Simulation summary

tetragonal CuTiSi2 [#129]
functional: r2SCAN meta-GGA
remark: metallic, and in good metals electrons carry most of the heat
B/G ratio: 1.42
speed of longitudinal sound waves: 7.30 km s⁻¹
sound velocity vT (shear mode): 4.40 km s⁻¹
mean sound speed: 4.86 km s⁻¹
Debye temp.: 607 K
lower limit of lattice thermal conductivity: 1.6 W/(m·K)

amorphous Y0.7Zr0.3O1.41N0.16 on Si
functional: dielectric-dependent PBE0
remark: a learned potential made the glass; this method failed its lab check
calculated band gap of the dielectric: 4.841 eV

Lu0.625Gd0.375TaO4 [#13], random substitutional alloy
functional: HSE06 hybrid DFT
calculated bandgap energy: 5.73 eV

monoclinic AgLa2S4 [#14]
functional: r2SCAN meta-GGA
C11: 96.3 GPa
C12: 54.9 GPa
C13: 50.2 GPa
C22: 111 GPa
C23: 40.7 GPa
C33: 101 GPa

orthorhombic IrLaAs2 [#63]
functional: r2SCAN meta-GGA
electric field gradient Vzz at La: 3.04 ×10²¹ V/m²
asymmetry parameter of the electric field gradient at La: 0.29
La NQCC (absolute value): 15.2 MHz
maximum lanthanum nuclear quadrupole resonance (NQR) frequency: 3.22 MHz

orthorhombic Mg11Sr3 [#71]
functional: r2SCAN meta-GGA
ratio of absorption cross-section to particle volume for a small sphere suspended in water at wavelengths of 400 to 700 nm: 20 μm²/μm³
ratio of absorption cross-section to particle volume for a small sphere suspended in water at wavelengths of 700 to 1350 nm: 3.3 μm²/μm³

rhombohedral platinum(IV) sulfide [#166]
functional: r²SCAN+rVV10
hole effective mass mh* in the (001) plane: 1.2 m₀
c-axis hole mass mh,c: 3.8 m₀

cubic Ga5Sc3O12 [#230]
functional: HSE06+D3
remark: without LO-TO splitting
highest optical phonon frequency at Γ: 822 cm^-1

orthorhombic ZnNiPdCa2 [#44], at 10 GPa
functional: r2SCAN meta-GGA
cell volume per atom: 17.9 Å³ per atom

Zr2Te [P4/nmm]
functional: r²SCAN+rVV10
ρ: 7.01 g/cm^3
ΔE vs. competing phases: 86 meV atom⁻¹
cohesion energy: 5.51 eV per atom
density of states at the Fermi energy: 0.35 per eV per atom

Zn3HgSe4 [Fmm2], Aem2 order
functional: HSE06 hybrid DFT
cell volume per atom: 24.6 Å³ per atom

cyanochroite (K2Cu(SO4)2·6H2O)
functional: HSE06 hybrid DFT
size of the largest magnetic moment inside any copper atomic sphere: 0.80 Bohr magnetons

tetragonal AlMg2Si2 [#127]
functional: r2SCAN meta-GGA
density of states at the Fermi energy: 0.29 per eV per atom

monoclinic K4P4O8N4H4·4H2O [#14]
functional: r2SCAN meta-GGA
formation enthalpy: -1.48 eV per atom

tetragonal AlSr2BaO4F [#140], S replacing F (SF)
functional: r²SCAN with HSE06 band edges
E(-1/0) - E_VBM: 1.02 eV
E_CBM - E(-1/0): 5.09 eV

monoclinic VHf4 [#12]
functional: DFT (PBEsol)
cell volume per atom: 20.0 Å³ per atom